First-principles data

SrBiF7 [P2_1/m, monoclinic] by r2SCAN -> vib. entropy (50 K) 27.0 J/(mol K), vib. entropy (100 K) 77.4 J/(mol K), vib. entropy (200 K) 171.0 J/(mol K), vib. entropy (298 K) 242.1 J/(mol K), vib. entropy (600 K) 386.1 J/(mol K), vib. entropy (1000 K) 497.7 J/(mol K)